First-principles data

When LaMgZr2 in P4mm, No. 99 is calculated with r2SCAN meta-GGA, the energy of formation is 0.05 eV per atom.

We ran HSE06 + spin-orbit coupling on hole transport in Ba3ZrTi2O9 in P-3m1, No. 164 and found that its Seebeck coefficient at 300 K (doping 1e+18 per cm³) is 736 μV/K, its Seebeck coefficient at 300 K (doping 1e+19 per cm³) is 538 μV/K, its Seebeck coefficient at 300 K (doping 1e+20 per cm³) is 342 μV/K and its Seebeck coefficient at 300 K (doping 1e+21 per cm³) is 159 μV/K.

We ran rigid-ion Morse (force field) on Li2BaTiO4 in I-42m and found that its lowest optical phonon at the zone centre (negative if imaginary) is 137.3 cm⁻¹.

When Y3Rh3Si2 in Pnma, No. 62 is calculated with r2SCAN meta-GGA, the resistivity times mean free path along worst axis is 53.3 ×10⁻¹⁶ Ω m².